Simulation summary

With DFT (r2SCAN), we obtain for MgS [R3m] a magnesium phonon band centre of 260 cm-1 and a sulfur phonon band centre of 237 cm-1. Calculations on Ba$_2$HfTiO$_6$ [Fm$\bar{3}$m] with DFT (r2SCAN) yield a m*$_{DOS}$ (electrons) of 3.0 mₑ, an effective density of states in the conduction band at 300 K of 1.3e+20 per cm³, a spacing of the two lowest CBs of 0.00 eV, a hole effective mass of 2.0 mₑ, a m$_{dh}$* of 6.8 mₑ and an effective DOS N$_v$ (T = 300 K) of 4.4e+20 per cm³. With DFT (r2SCAN), we obtain for La2AgZn16 [R3m] (remark: metallic, and in good metals electrons carry most of the heat) a ratio of bulk to shear moduli (K/G) of 1.74, a longitudinal sound velocity v$_L$ of 4.51 km/s, a v$_t$ of 2.57 km/s, a mean sound velocity v$_m$ of 2.86 km/s, a Debye temp. of 334 K and a lower limit of lattice thermal conductivity of 0.83 W m-1 K-1. With DFT (r2SCAN), we obtain for BaRh$_5$Si$_3$ [Cmcm] an unscreened plasma energy of the conduction electrons of 2.74 eV, a lowest bare plasma energy over all polarisations of 2.24 eV, a lowest bulk plasmon energy of 14.41 eV, a −ε$_1$/ε$_2$ at 633 nm of 0.08, a fraction of incident sunlight absorbed by an opaque specimen of 40 % and a visible transmittance T$_{vis}$ at a film thickness of 10 nm of 25 %. Calculations on NiB [I41/amd] with DFT (r2SCAN) yield a ΔE$_f$ of -0.23 eV atom⁻¹. Measurements on NiB (orthorhombic, Cmcm) find a formation enthalpy of -46.4 kJ/mol (298 K). Calculations on NbCo$_2$Si [Fm$\bar{3}$m] with DFT (LDA) yield a V/N of 11.9 Å^3/atom. With DFT (r2SCAN), we obtain for Zr3Pb on amorphous ZrO2 (remark: a learned potential made the glass) a vacuum work function of the electrode cleaved from the insulator of 3.450 eV and an unrelaxed interfacial separation energy per unit area of 2.902 J/m^2. Calculations on Ti$_6$CSe$_2$ [P$\bar{6}$2m] with DFT (r2SCAN) yield a spectral width of the hyperbolic region of 0.00 eV, a C*$_{ab}$ of 5, a CIELAB lightness of 80.9, a redness (a*) of 0.00, a CIELAB b* of 5 and a smallest principal value of ħω_p of 2.06 eV. With PBEsol+D3, we obtain for Li$_2$Mg$_2$SbP [P4mm] a lowest optical phonon frequency at Γ (imaginary shown as negative) of -69.06 cm-1. Calculations on cubic TiN(100)/tetragonal BPO$_4$(100) with r²SCAN+rVV10 yield a shortest interatomic distance across the interface of 2.11 Å and an interface dipole potential of -2.69 eV. With r²SCAN shifted to the HSE06 gap, we obtain for ScHS [P$\bar{6}$m2] a theoretical absorption threshold measured from the band-gap energy of 0.01 eV, a threshold energy for direct absorption of 10 per micrometer of 2.71 eV, a direct absorption coefficient at 589 nm of 6.7 per μm and a maximum theoretical PV efficiency for a 0.5-micrometer-thick absorber (direct absorption only) of 28.3 %. Calculations on Hf$_3$RuRh$_2$ [P4/mmm] with DFT (r2SCAN) yield a V/N of 17.2 Å^3/atom. With DFT (r2SCAN), we obtain for SrHfGe2O7 [C2] an average on-site force constant of Sr of 143 N/m, an average on-site force constant of Hf of 381 N/m, an average on-site force constant of Ge of 582 N/m and an average on-site force constant of O of 258 N/m. With DFT (r2SCAN), we obtain for RhSbP [P21/c] (at 300 K) a lattice thermal conductivity along the a axis within a single 100 nm grain of 9.8 W m-1 K-1, an intragranular κ$_{lat}$ along the b axis (grain size 100 nm) of 12 W m-1 K-1 and a c-axis κ$_{ph}$ within one 100 nm crystallite of 9.9 W m-1 K-1. With DFT-PBEsol, we obtain for wurtzite BeSe (+4.5% shear deformation between [1$\bar{1}$00] and [11$\bar{2}$0]) a lowest optical phonon frequency at Γ (imaginary shown as negative) of 92.94 cm-1, an orientation-averaged phonon thermal conductivity at 300 K of 83.72 W m-1 K-1, an in-plane (⊥ c) lattice thermal conductivity at 300 K of 84.87 W m-1 K-1, a phonon thermal conductivity along the c-axis at 300 K of 81.42 W m-1 K-1 and a mean phonon thermal conductivity κ$_{ph}$ at 300 K, excluding phonon-isotope scattering of 184.4 W m-1 K-1. With r²SCAN+U, we obtain for NaTlPuBr6 [P-31c] a sodium electric field gradient (V$_{zz}$) of 0.045 ×10²¹ V/m², an EFG asymmetry parameter η at the Na site of 0.00, a modulus of the sodium nuclear quadrupole coupling e²Qq/h of 0.114 MHz, a highest Na NQR frequency of 0.057 MHz, a thallium electric field gradient (V$_{zz}$) of -0.95 ×10²¹ V/m² and an EFG asymmetry parameter η at the Tl site of 0.00. Calculations on β-Al0.25In0.25Ga1.5O3/β-In0.25Ga1.75O3 on β-In0.25Ga1.75O3(010) with a dielectric-dependent hybrid + SOC yield a conduction band discontinuity ΔE$_c$ (positive if higher in the second layer) of -0.198 eV, a theoretical band gap of the first layer of 4.90 eV and a theoretical band gap of the second layer of 4.75 eV. With r²SCAN+rVV10, we obtain for Cs4Ce3USe8 [R-3m] an E$_{hull}$ of 0.0 meV per atom, an atomization energy per atom of 4.66 eV atom⁻¹, a calculated density of 5.43 g/cc and a DFT+SOC formation energy of -1.914 eV atom⁻¹. Calculations on WAl$_3$ [C2/m] with DFT (r2SCAN) yield a tungsten 5d occupation number per atom of 5.5, a centre of gravity of the occupied W 5d states with respect to the Fermi energy of -2.29 eV, an aluminum 3p occupation number per atom of 2.1 and a centre of gravity of the occupied Al 3p states with respect to the Fermi energy of -4.20 eV. Calculations on Mg2ZnAl [P1] with MACE-MPA-0 (machine-learned potential) yield a V/N of 19.0 Å^3/atom. With r²SCAN with HSE06 band edges, we obtain for the interface between largely disordered Ti$_3$Ni and a-HfO$_2$ (remark: a learned potential made the glass; doubtful) a p-type barrier height of 4.338 eV. Calculations on the (10-11) surface of Hf2GaN [R-3m] (ending in half a plane of N over Hf) with DFT (r2SCAN) yield a mean in-plane tensile surface stress of 0.8 N/m. With DFT (r2SCAN), we obtain for LuOs$_2$Si$_2$ [I4/mmm] an elastic constant C$_{11}$ of 299 GPa, an elastic constant C$_{12}$ of 115 GPa, an elastic constant C$_{13}$ of 144 GPa, an elastic constant C$_{33}$ of 283 GPa, an elastic constant C$_{44}$ of 83.3 GPa and an elastic constant C$_{66}$ of 116 GPa. Calculations on ordered ScTe$_{0.5}$S$_{0.5}$ [P6$_3$/mmc] with DFT (r2SCAN) yield a theoretical energy gap of 0.00 eV.